{"compound": "BaPt₂InSn", "space_group": "#129", "method": "r²SCAN", "ρλ product along the least favorable axis [×10⁻¹⁶ Ω m²]": 53.1}
{"compound": "Ca8RhAu2", "space_group": "C2/m", "method": "r²SCAN", "ρλ product along the least favorable axis [×10⁻¹⁶ Ω m²]": 25.2}
{"compound": "Ni₉GaSn₂", "space_group": "#123", "method": "r²SCAN", "ρλ product along the least favorable axis [×10⁻¹⁶ Ω m²]": 56.0}
{"compound": "CuAmOS", "space_group": "#129", "method": "r²SCAN", "ρλ product along the least favorable axis [×10⁻¹⁶ Ω m²]": 115, "current spin polarization [%]": 100}
{"compound": "Li₄RhH₆", "space_group": "#167", "method": "r²SCAN", "ρλ product along the least favorable axis [×10⁻¹⁶ Ω m²]": 21.2}
{"compound": "Dy5Ge3C", "space_group": "P63/mcm", "method": "r²SCAN", "ρλ product along the least favorable axis [×10⁻¹⁶ Ω m²]": 69.2}
{"compound": "Ti5TaCo6", "space_group": "Cmmm", "method": "r²SCAN", "ρλ product along the least favorable axis [×10⁻¹⁶ Ω m²]": 12.0, "current spin polarization [%]": 40}
{"compound": "Nb₄GaSiC₂", "space_group": "#187", "method": "r²SCAN", "ρλ product along the least favorable axis [×10⁻¹⁶ Ω m²]": 40.8}
{"compound": "SrIrAl6", "space_group": "P4/mmm", "method": "r²SCAN", "ρλ product along the least favorable axis [×10⁻¹⁶ Ω m²]": 24.7}
{"compound": "Y₄ZnGa₃", "space_group": "#25", "method": "r²SCAN", "ρλ product along the least favorable axis [×10⁻¹⁶ Ω m²]": 40.0, "current spin polarization [%]": 25}
{"compound": "BaPd4In2", "space_group": "I4/mcm", "method": "r²SCAN", "ρλ product along the least favorable axis [×10⁻¹⁶ Ω m²]": 20.1}
{"compound": "Gd₂YPt₂CuIn₃", "space_group": "#38", "method": "r²SCAN", "ρλ product along the least favorable axis [×10⁻¹⁶ Ω m²]": 29.1}
{"compound": "ordered SrGa₀.₅Al₃.₅", "space_group": "#115", "method": "r²SCAN", "ρλ product along the least favorable axis [×10⁻¹⁶ Ω m²]": 77.6}
{"compound": "Sc₂CoZn₃", "space_group": "#166", "method": "r²SCAN", "ρλ product along the least favorable axis [×10⁻¹⁶ Ω m²]": 18.1, "current spin polarization [%]": 22}
{"compound": "CaLaBiFeO₆", "space_group": "#7", "method": "r²SCAN+U", "ρλ product along the least favorable axis [×10⁻¹⁶ Ω m²]": 204, "current spin polarization [%]": -18}
{"compound": "Zr₂V₃Ru", "space_group": "#166", "method": "r²SCAN", "ρλ product along the least favorable axis [×10⁻¹⁶ Ω m²]": 16.0, "current spin polarization [%]": 3}
{"compound": "La₂Al₃", "space_group": "#64", "method": "r²SCAN", "ρλ product along the least favorable axis [×10⁻¹⁶ Ω m²]": 40.1}
{"compound": "ErHg₂", "space_group": "#191", "method": "r²SCAN", "ρλ product along the least favorable axis [×10⁻¹⁶ Ω m²]": 16.1, "current spin polarization [%]": 8}
{"compound": "SrScAs", "space_group": "#139", "method": "r²SCAN+rVV10", "ρλ product along the least favorable axis [×10⁻¹⁶ Ω m²]": 155, "current spin polarization [%]": 40}
{"compound": "SnIrS₄", "space_group": "#12", "method": "r²SCAN+rVV10", "ρλ product along the least favorable axis [×10⁻¹⁶ Ω m²]": 60.0, "current spin polarization [%]": -16}
{"compound": "Zr6CuAg", "space_group": "I4/mmm", "method": "r²SCAN", "ρλ product along the least favorable axis [×10⁻¹⁶ Ω m²]": 30.3}
{"compound": "CaLaAg4", "space_group": "Imm2", "method": "r²SCAN", "ρλ product along the least favorable axis [×10⁻¹⁶ Ω m²]": 23.4}
{"compound": "LaW₂Ge₂C", "space_group": "#123", "method": "r²SCAN", "ρλ product along the least favorable axis [×10⁻¹⁶ Ω m²]": 26.4}
{"compound": "Ca3Rh2In3", "space_group": "P-62m", "method": "r²SCAN", "ρλ product along the least favorable axis [×10⁻¹⁶ Ω m²]": 14.9}